First-principles data

When 2H-YCuO2 (space group P63/mmc, #194) (+2.4% biaxial strain in the (10-10) plane) is calculated with HSE06, the me* is 0.68 m_e.

We ran AM05 on tetragonal AgMgAsS4 (space group I-4, #82) (remark: doubtful) and found that its me* is 0.29 m_e.